First-principles data

At the HSE06 hybrid DFT level, monoclinic V2O3(SeO3)2 in P21/c shows a calculated minimum direct band gap of 3.30 eV and a calculated band gap including spin-orbit coupling of 3.30 eV. At the r2SCAN meta-GGA level, tetragonal Sr2CuO2(CO3) in I4/m shows a calculated minimum direct band gap of 1.26 eV. At the HSE06 hybrid DFT level, CuIn4AlSe8 in P-42m shows a calculated minimum direct band gap of 1.31 eV and a calculated band gap including spin-orbit coupling of 1.29 eV. According to HSE06 hybrid DFT, Sb2O(SO4)(TeO3) in P-1 has a calculated minimum direct band gap of 4.88 eV, a calculated band gap including spin-orbit coupling of 4.61 eV and a calculated spin-orbit-corrected direct band-gap energy of 4.81 eV. At the HSE06 hybrid DFT level, Ca2ZnSnF8 in P2/m shows a calculated minimum direct band gap of 5.21 eV, a calculated band gap including spin-orbit coupling of 4.44 eV and a calculated spin-orbit-corrected direct band-gap energy of 5.18 eV. At the HSE06 hybrid DFT level, tetragonal BaLa2CdO5 in I4/mcm shows a calculated minimum direct band gap of 4.31 eV and a calculated band gap including spin-orbit coupling of 4.25 eV. At the r2SCAN meta-GGA level, ZnRh2O4 in Fd-3m shows a calculated minimum direct band gap of 1.38 eV. In the lab, it shows a band gap of 2.2 eV (spinel, approximate value). According to HSE06 hybrid DFT, Ca3In2Sb4 in Pnnm has a calculated minimum direct band gap of 0.45 eV, a calculated band gap including spin-orbit coupling of 0.24 eV and a calculated spin-orbit-corrected direct band-gap energy of 0.24 eV.